DFT results

Nb6SnBi (space group Pm-3)
functional: r2SCAN meta-GGA
remark: metallic, and in good metals electrons carry most of the heat
Pugh ratio (K/G): 3.19
longitudinal acoustic velocity: 4.97 km s⁻¹
shear-wave speed c_s: 2.34 km s⁻¹
Debye velocity: 2.63 km s⁻¹
Debye temperature T_D: 294 K
minimum lattice thermal conductivity: 0.76 W/(m·K)

triclinic C10H16Cl2N4O8 (space group P-1, no. 2)
functional: r2SCAN+rVV10
hole mass along an axis tilted 22° from [1−10]: 4.4 mₑ
m_h* along [110]: 7.3 mₑ

LaGaGe (space group P3m1)
functional: r2SCAN meta-GGA
imaginary part of the dielectric constant due to interband transitions at 0.5 eV: 62
imaginary part of the dielectric constant due to interband transitions at 0.75 eV: 42
imaginary part of the dielectric constant due to interband transitions at 1 eV: 29
imaginary part of the dielectric constant due to interband transitions at 1.25 eV: 25
imaginary part of the dielectric constant due to interband transitions at 1.5 eV: 22
imaginary part of the dielectric constant due to interband transitions at 2 eV: 18

AgCuIn2S2Te2 (space group C2)
functional: DFT (PBEsol)
bulk modulus: 56 GPa

KPb2Br5 (space group P21/c)
functional: HSE06 hybrid DFT
calculated energy gap: 3.90 eV
expt.: band gap 4.12 eV (monoclinic)

orthorhombic Hf3C2N (space group Immm, no. 71)
functional: r2SCAN meta-GGA
bulk modulus: 259 GPa

Y2Zr2N3 (space group C2/m)
functional: r2SCAN meta-GGA
volume: 15.5 Å³ per atom

trigonal Sc2MgAg3 (space group P-3m1, no. 164)
functional: r2SCAN meta-GGA
average interband ε₂ between 800 and 2500 nm: 24

orthorhombic CuAlTeSe (space group I212121, no. 24)
functional: r2SCAN meta-GGA
dimensionless Fröhlich coupling strength for electrons: 0.201
electron polaron binding energy E_p: 7.4 meV
polaronic electron mass: 0.18 mₑ
Fröhlich polaron coupling constant for holes: 0.397
E_bind of the hole polaron: 15 meV
mean energy of the longitudinal polar phonons: 37 meV

orthorhombic K2CuP (space group Cmcm, no. 63)
functional: r2SCAN+rVV10
elastic stiffness C11: 58.4 GPa
elastic stiffness C12: 12.5 GPa
elastic stiffness C13: 8.9 GPa
elastic stiffness C22: 52.8 GPa
elastic stiffness C23: 27.3 GPa
elastic stiffness C33: 43.4 GPa

monoclinic TlLu(CO3)2 (space group C2/c, no. 15)
functional: r2SCAN meta-GGA
vibrational Helmholtz free energy at 50 K: 95 meV atom⁻¹
vibrational Helmholtz free energy at 100 K: 91 meV atom⁻¹
vibrational Helmholtz free energy at 200 K: 77 meV atom⁻¹
vibrational Helmholtz free energy at 298 K: 56 meV atom⁻¹
vibrational Helmholtz free energy at 600 K: -41 meV atom⁻¹
vibrational Helmholtz free energy at 1000 K: -218 meV atom⁻¹

rhombohedral La8Ir3Te4S (space group R-3m, no. 166)
functional: r2SCAN+rVV10
mean Bader charge on lanthanum atoms: 1.55 e
mean Bader charge on iridium atoms: -1.95 e
mean Bader charge on tellurium atoms: -1.27 e
mean Bader charge on sulfur atoms: -1.43 e

glassy Ge29Si37Te34 (at.%)
functional: r2SCAN with HSE06's shift
remark: a learned potential made the glass; this method failed a lab check: Tauc gap, between like materials
calculated E_Tauc: 0.598 eV

monoclinic MgFeSnF6 (space group C2, no. 5)
functional: r2SCAN+U
elastic stiffness C11: 106 GPa
elastic stiffness C12: 55.9 GPa
elastic stiffness C13: 50.6 GPa
elastic stiffness C22: 89.3 GPa
elastic stiffness C23: 46.8 GPa
elastic stiffness C33: 67.4 GPa

monoclinic ordered Ba0.5Sr0.25Ca0.25S (space group P2/m, no. 10)
functional: r2SCAN+rVV10
elastic stiffness C44: 40.4 GPa
elastic stiffness C55: 40.6 GPa
elastic stiffness C66: 30.3 GPa
elastic stiffness C15: -11.7 GPa
elastic stiffness C25: 11.7 GPa
elastic stiffness C35: 0.0 GPa

Ag5Cu4 (space group I4/mmm)
functional: r2SCAN meta-GGA
ΔH_f: 0.04 eV per atom

clinohedrite (CaZnSiO4·H2O)
functional: r2SCAN meta-GGA
linear strain along a (%) per 1% increase in volume: 0.37
relative change in lattice constant b (%) for a volume expansion of 1%: 0.43
percentage change in lattice constant c for a volume change of 1%: 0.21

tetragonal V5Cr4Rh (space group P4/mmm, no. 123)
functional: r2SCAN meta-GGA
average Bader volume of V: 11.1 Å^3
average Bader volume of Cr: 13.7 Å^3
average Bader volume of Rh: 18.1 Å^3

yttrium gallium garnet (Y3Ga5O12), Mg replacing Ga (MgGa), position 16a, x/a = 0, y/b = 0, z/c = 0
functional: r2SCAN with HSE06 band edges
remark: further charges may be stable
free-to-bound emission linewidth at room temperature (electron capture in charge state 0): 0.66 eV

B1 scandium arsenide, (110) slab, outermost layer ScAs, subsurface ScAs
functional: r2SCAN meta-GGA
outward relaxation of surface Sc atoms relative to the slab center: -0.22 Å
outward relaxation of surface As atoms relative to the slab center: 0.12 Å

orthorhombic HfTa2Ga (space group Cmcm, no. 63)
functional: r2SCAN meta-GGA
density of states at the Fermi level: 0.83 per eV per atom

β-Si3N4 (space group P63/m), O on N's site next to interstitial H
functional: HSE06 hybrid DFT
remark: the host may rearrange around O_N–H_i(-4); some electrons of O_N–H_i(-4) may be the host's own; O_N–H_i(-4) may not be converged
metastable (-3/-4) level relative to the valence band maximum: 5.31 eV
metastable (-3/-4) level's depth below the conduction band minimum: 0.47 eV

In_Ga substitutional defect at the interface between Pd(001) and GaAs(001), 1.56×10¹⁴ cm⁻²
functional: HSE06 hybrid DFT
remark: an idealized interface; the same calculation in r2SCAN failed its lab check on Si and Ge
E(solute at interface) − E(solute in bulk GaAs): -0.09 eV

orthorhombic Zr3FeIr2ZnAl2 (space group Amm2, no. 38)
functional: r2SCAN meta-GGA
number of electrons in occupied 4d states per Zr atom: 3.1
E_F-referenced center of mass of the occupied Zr 4d partial DOS: -2.57 eV
number of electrons in occupied 3d states per Fe atom: 6.9
E_F-referenced center of mass of the occupied Fe 3d partial DOS: -2.21 eV
number of electrons in occupied 5d states per Ir atom: 8.0
E_F-referenced center of mass of the occupied Ir 5d partial DOS: -3.16 eV